Computed values

We ran r2SCAN meta-GGA on Nb₃Pd intermetallic (space group Cmmm, #65) and found that its unit cell volume is 136.8 Å³ and its number of formula units Z is 2. We ran r2SCAN meta-GGA on Ra2CdB6O12 (space group R-3) and found that its unit cell volume (hexagonal axes, Z = 3) is 795.7 Å³ and its volume per atom is 12.63 Å³. We ran DFT (PBEsol) on Hf₃VN₄ (hafnium vanadium nitride) (space group P4/mmm, #123) and found that its unit cell volume (8 atoms) is 86.68 Å³ and its volume per atom is 10.84 Å³. When MgTiPt₄Zn₂ intermetallic (space group P4/mmm, #123) is calculated with r2SCAN meta-GGA, the unit cell volume is 118.6 Å³, the number of formula units Z is 1 and the volume per atom is 14.83 Å³. We ran WC on ZnRhTe (zinc rhodium telluride) (space group F4̄3m, #216) and found that its unit cell volume is 227.7 Å³, its number of formula units Z is 4 and its volume per atom is 18.97 Å³. When double perovskite LiLa₂TaO₆ is calculated with TM, the unit cell volume is 254.2 Å³ and the number of formula units Z is 2. When K₃TaTe₄ (potassium tantalum telluride) (space group I4̄3m, #217) is calculated with DFT-LDA, the unit cell volume (16 atoms) is 556.7 Å³. When CaRuF₆ (calcium ruthenium fluoride) (space group R3̄, #148) is calculated with r2SCAN meta-GGA, the unit cell volume (hexagonal axes, 24 atoms) is 359.3 Å³ and the volume per atom is 14.97 Å³.